{"formula": "stannite copper cadmium germanium selenide", "sg": "I-42m", "case": "Cr replacing Ge (Cr(Ge)), 1 in 5", "xc": "r²SCAN", "net spin moment of the cell [μB]": 2, "largest spin moment on one atom [μB]": 2.750}
{"formula": "Sr3LaTa2Fe2O12", "sg": "P1", "case": "F replacing O (F(O)) (site 3 of 12), 8.33% F", "xc": "HSE", "net spin moment of the cell [μB]": 8, "largest spin moment on one atom [μB]": 3.571}
{"formula": "elpasolite-type K2LiFeF6", "sg": "Fm-3m", "case": "neutral interstitial Li (Li(i)), 30-atom cell", "xc": "r2SCAN+rVV10", "net spin moment of the cell [μB]": 14, "largest spin moment on one atom [μB]": 4.054}
{"formula": "GaAlCl4", "sg": "P21/c", "case": "S substituting for Cl (site 2 of 4), 1 in 16", "xc": "r2SCAN+rVV10", "net spin moment of the cell [μB]": 1}
{"formula": "ilmenite-type zinc metasilicate", "sg": "R-3", "case": "Mg replacing Si (Mg(Si)), 1 in 14", "xc": "GGA-PBEsol", "net spin moment of the cell [μB]": 2, "largest spin moment on one atom [μB]": 0.117}
{"formula": "Nb2Ir2GaBi", "sg": "Fdd2", "case": "Fe substituting for Ir, 1 in 8", "xc": "SCAN+rVV10", "net spin moment of the cell [μB]": 1.001, "largest spin moment on one atom [μB]": 1.349}
{"formula": "FeNbO4", "sg": "C2/m", "case": "S substituting for O (site 2 of 4), 1 in 24", "xc": "GGA-PBEsol", "remark": "not the ground state", "net spin moment of the cell [μB]": 28, "largest spin moment on one atom [μB]": 3.804}
{"formula": "Sr2Mn2OSe2F2", "sg": "I4/mmm", "case": "As substituting for Se, 1 in 8", "xc": "r²SCAN", "remark": "doubtful", "net spin moment of the cell [μB]": 0.000, "largest spin moment on one atom [μB]": 4.063}
{"formula": "lithium niobite (LiNbO2)", "case": "Cd replacing Nb (Cd(Nb)), 1 in 8", "xc": "AM05", "remark": "doubtful", "net spin moment of the cell [μB]": 0.223, "largest spin moment on one atom [μB]": 0.041}